DFT results

Calculations on Ag2CdGeSSe3 (Cm) with PET-OMAD-S (machine-learned potential) yield a unit-cell volume of 396.2 Å³ and a number of formula units Z of 2. Calculations on epsilon-Cu3Sn (Pmmn) with r²SCAN yield a unit-cell volume of 112.2 Å³ and a number of atoms in the cell of 8. Calculations on Ge1 O4 Si1 (I4̄) with r²SCAN yield a unit-cell volume (12 atoms) of 183.1 Å³. With r²SCAN, we obtain for As1 Cr1 Nb2 Te3 (P2₁/m) a unit-cell volume (14 atoms) of 343.8 Å³ and a volume per atom of 24.56 Å³. Calculations on Ce1 Co1 Ir1 O6 (P312) with HSE yield a unit-cell volume of 105.0 Å³ and a number of formula units Z of 1. Calculations on Ac1 Al4 (I4/mmm) with GGA-PBEsol yield a unit-cell volume of 218.9 Å³ and a number of atoms in the cell of 10. With SOGGA, we obtain for Cd1 In1 Sb1 (R3m) a unit-cell volume (hexagonal axes, 18 atoms) of 478.2 Å³. Calculations on Ga1 Pd6 W1 (P4/mmm) with MACE-MPA-0 (machine-learned potential) yield a unit-cell volume (Z = 1) of 121.4 Å³. With GGA-PBEsol, we obtain for Ir2 S4 Zn1 (Fd3̄m) a unit-cell volume (56 atoms) of 982.3 Å³ and a volume per atom of 17.54 Å³. Calculations on ZrTa2SiC4 (R3m) with GGA-PBEsol yield a unit-cell volume (hexagonal axes) of 258.4 Å³ and a number of formula units Z of 3. Calculations on CoSn-type FeSn with r²SCAN yield a unit-cell volume of 110.0 Å³ and a number of atoms in the cell of 6. With rSCAN, we obtain for Ba2 O9 Sr1 Ti3 (P4mm) a unit-cell volume (Z = 1) of 188.5 Å³. With r²SCAN, we obtain for Ba4 O6 Rh1 (I4/mmm) a unit-cell volume (22 atoms) of 385.2 Å³ and a volume per atom of 17.51 Å³. With r2SCAN+rVV10, we obtain for F1 Mn1 Se3 V1 (Cm) a unit-cell volume (Z = 20) of 2333 Å³ and a volume per atom of 19.44 Å³. With r2SCAN-L, we obtain for O3 Pb1 W1 (Cmmm) a unit-cell volume of 130.1 Å³ and a number of atoms in the cell of 10. Calculations on F6 Pd1 Tl2 (Fm3̄m) with SevenNet-l3i5 (machine-learned potential) yield a unit-cell volume (36 atoms) of 645.0 Å³ and a volume per atom of 17.92 Å³. With r²SCAN, we obtain for In1 Mo3 Te3 (P6₃/m) a unit-cell volume (14 atoms) of 367.5 Å³ and a volume per atom of 26.25 Å³. With r²SCAN, we obtain for Ag4 Mg1 (Immm) a unit-cell volume of 175.1 Å³ and a number of atoms in the cell of 10. Calculations on CrTiHfN3 (P3m1) with GGA-PBEsol yield a unit-cell volume (6 atoms) of 58.31 Å³. With GGA-PBEsol, we obtain for Sn7Si4C3 (R3m) a unit-cell volume (hexagonal axes) of 893.0 Å³ and a number of atoms in the cell of 42. With r2SCAN+U, we obtain for Ca8 Fe6 O48 Pb1 Si16 Zn1 (C2) a unit-cell volume (Z = 2) of 1848 Å³ and a volume per atom of 11.55 Å³. With r2SCAN+rVV10, we obtain for Ba3Al2Ge2 (Immm) a unit-cell volume (Z = 2) of 442.7 Å³. Calculations on Mo1 Pd1 (Pmma) with r²SCAN yield a unit-cell volume (Z = 2) of 59.88 Å³. Calculations on Hg1 Mg3 Te4 (P4̄3m) with r2SCAN+D3(BJ) yield a unit-cell volume (8 atoms) of 268.3 Å³.